Computed values

AlCuAgPt (P42/mmc) / optPBE-vdW / unit cell volume (Z = 2): 119.8 Å³
hcp Nb (P63/mmc) / PET-OMAD-S (machine-learned potential) / volume of the conventional unit cell (2 atoms): 36.10 Å³
C11H14O4 (P21) / r²SCAN+rVV10 / cell volume V (Z = 2): 471.0 Å³
CaFe2O4 (C2221) / r²SCAN+U / unit-cell volume (Z = 4): 424.2 Å³ / volume per atom: 15.15 Å³
GaIn7P4As4 (Pmm2) / PET-OMAD-S (machine-learned potential) / volume of the unit cell: 416.9 Å³ / number of formula units Z: 1
SnGe2O6 (C2) / PBE / cell volume: 281.6 Å³ / number of atoms in the cell: 18
PrB6 (Pm-3m) / PBE0 / unit cell volume (Z = 1): 70.42 Å³ / volume per atom: 10.06 Å³
wurtzite CdTe (P63mc) / SCAN / volume of the conventional unit cell (Z = 2): 138.2 Å³
CdAuSc2 (P4/mmm) / HSE06 / unit cell volume: 82.85 Å³ / number of formula units Z: 1
FeLaBC (P4/nmm) / r²SCAN / conventional cell volume (8 atoms): 116.6 Å³
MnKNO4 (R-3) / r²SCAN+U / cell volume V (hexagonal axes, 42 atoms): 545.6 Å³
In3CuCa2 (Cm) / r²SCAN / unit cell volume: 296.4 Å³ / number of formula units Z: 2